MgCd3SeTe2S (Pm, #6); PET-OMat-S (machine-learned potential); lowest optical phonon at the zone centre (negative if imaginary) 26.87 cm⁻¹
boron arsenide (P42/mnm, #136), H interstitial defect; the study of a defect (r2SCAN, against HSE06's band edges); defect's formation energy in mid-gap, under the growth that favours it 2.17 eV
MgMnAsO6 (P-31c), at 300 K; r2SCAN+U (remark: metallic, and in good metals electrons carry most of the heat; the lattice part leaves out scattering by electrons, so may be too high); lattice thermal conductivity (a) 10 W/(m K); lattice thermal conductivity (b) 10 W/(m K); lattice thermal conductivity (c) 4.7 W/(m K)
brianite (Na2CaMg(PO4)2); r²SCAN; mean electron mass 0.49 electron masses
Ti2Pt2InBi (I-42d, #122); HSE; calculated least direct gap 1.17 eV; calculated band gap with spin-orbit coupling 1.12 eV; calculated least direct gap with spin-orbit coupling 1.12 eV
Zr2Sn2PtS10 (P-3m1, #164), at p = 0.5 GPa; r2SCAN+D3(BJ); lowest optical phonon at the zone centre (negative if imaginary) 17.05 cm⁻¹
Cs2AgF3 (C2/c, #15); HSE; calculated band gap 4.36 eV
Ti5VPt2 (P-4m2); r²SCAN; states at Fermi level with spin-orbit coupling 0.80 per eV per atom; cohesive energy with spin-orbit coupling 5.44 eV/atom
Cd2Zn4SeTe5 (P3m1, #156); LDA; volume 28.1 Å³ per atom
Ho2Co2Al (Immm, #71); r²SCAN; nearest neighbours (Co–Co) 2.27 Å; nearest neighbours (Co–Al) 2.55 Å; nearest neighbours (Ho–Co) 2.90 Å
AgZn2AlTe4 (I-42m, #121), In replacing Zn; DD-RSH-CAM; transition level above valence band (+1/-1) 1.91 eV; transition level below conduction band (+1/-1) 0.60 eV
P-3m1 PtSe2(0001) on P63mc AlN(10-10); r2SCAN+rVV10; shortest distance across 2.58 Å; interface dipole 0.00290 eV
KDy2Cl7 (P21/c, #14); r2SCAN+rVV10; electron density of states mass 2.0 m_e; effective density of conduction states at 300 K 7e+19 per cm³; distance to the next conduction band 0.00 eV; hole mass 6.1 m_e; hole density of states mass 5.8 m_e; effective density of valence states at 300 K 3.5e+20 per cm³
Cr2Ni9Sb (P4/mmm); r²SCAN; resistivity times mean free path along worst axis 26.4 ×10⁻¹⁶ Ω m²; spin polarisation of current 58 %
Hf2Mn4Al3C3 (Cmcm), double counting: fixed, bands: r2scan, kelvin: 600; r2SCAN+DMFT at 600 K with a fixed double counting; magnetic ions' share of the states at the poorer edge of the gap by DMFT, taken as 0 if there is no gap or a wide band sets it 0.00 %
Y3Ag3HfTe8 (R-3m, #166); HSE; calculated least direct gap 1.24 eV; calculated band gap with spin-orbit coupling 0.82 eV; calculated least direct gap with spin-orbit coupling 0.95 eV